Computed values

formula & space group & theory & result \\
\hline
orthorhombic V1 W1 Zr1 & Imma, No. 74 & DFT-PBEsol & unit cell volume 204.4 Å³; number of atoms in the cell 12 \\
orthorhombic Ge2 Si2 Ti1 Zr1 & F222, No. 22 & DFT (LDA) & volume of the conventional unit cell 372.9 Å³; number of formula units Z 4 \\
4H-Ge & - & DFT-PBEsol & cell volume V (8 atoms) 183.9 Å³; volume per atom 22.98 Å³ \\
rhombohedral Pb3 S3 Se1 Sn1 & R3m, No. 160 & DFT-PBEsol & volume of the unit cell (hexagonal axes, 24 atoms) 618.6 Å³ \\
monoclinic F4 Se1 Te3 Y4 & Cm, No. 8 & DFT-r2SCAN & cell volume V (24 atoms) 567.7 Å³; volume per atom 23.65 Å³ \\
BaPb2Te3 & P-3m1 & MS-B86bl & cell volume 227.7 Å³; number of formula units Z 1; volume per atom 37.95 Å³ \\
tetragonal Hg1 K2 O2 & I4/mmm, No. 139 & CHGNet 0.3.0 (machine-learned potential) & unit cell volume 228.2 Å³; number of formula units Z 2 \\
Ru3Ge & P63/mmc & MACE-MPA-0 (machine-learned potential) & unit cell volume 112.4 Å³; number of atoms in the cell 8 \\
V3Ag4Si6 & I4/mmm & DFT-PBE & unit cell volume (26 atoms) 396.0 Å³ \\
cubic Al1 Li2 & F-43m, No. 216 & DFT-r2SCAN & volume of the conventional unit cell 1087 Å³; number of formula units Z 20 \\
tetragonal Li2 O4 W1 & I-4, No. 82 & DFT-r2SCAN & volume of the unit cell (14 atoms) 187.0 Å³ \\
hexagonal Al1 B4 Y1 & P6/mmm, No. 191 & DFT-r2SCAN & conventional cell volume (Z = 1) 60.60 Å³ \\
Nb2VCN2 & Amm2 & HISS & cell volume V (12 atoms) 120.5 Å³ \\
cubic Al1 Li2 Pd1 & F-43m, No. 216 & rev-vdW-DF2 & unit-cell volume 225.3 Å³; number of formula units Z 4 \\
tetragonal Ag1 In2 Sn1 Sr1 & I4mm, No. 107 & PET-OMat-S (machine-learned potential) & cell volume V (10 atoms) 278.9 Å³ \\
α-PbO2-type SiO2 & - & MACE-MPA-0 (machine-learned potential) & unit cell volume 95.23 Å³; number of formula units Z 4 \\
tetragonal Au5 Mg4 Sb1 & P4/mmm, No. 123 & DFT-r2SCAN & volume of the conventional unit cell (Z = 1) 185.0 Å³ \\
cubic Al2 Li1 Pd1 & Fm-3m, No. 225 & DFT-PBE & cell volume (16 atoms) 227.5 Å³ \\
orthorhombic O6 Sn1 Ti2 & C222, No. 21 & DFT-PBEsol & conventional cell volume 375.5 Å³; number of formula units Z 2 \\
body-centered cubic Ba & - & PET-OMat-S (machine-learned potential) & volume of the unit cell 127.7 Å³; number of atoms in the cell 2; volume per atom 63.86 Å³ \\
rocksalt LiCl & Fm-3m, No. 225 & DFT-PBE & unit-cell volume (Z = 4) 137.4 Å³ \\
tetragonal Co6 Pb1 Sb1 & P4/mmm, No. 123 & MACE-MPA-0 (machine-learned potential) & conventional cell volume (8 atoms) 106.1 Å³ \\
CdI2-type SiS2 & P-3m1, No. 164 & HSE06+D3 & cell volume 54.84 Å³; number of formula units Z 1 \\
orthorhombic K4 Se8 Sn3 & Ccce, No. 68 & DFT-r2SCAN & conventional cell volume 1925 Å³; number of atoms in the cell 60 \\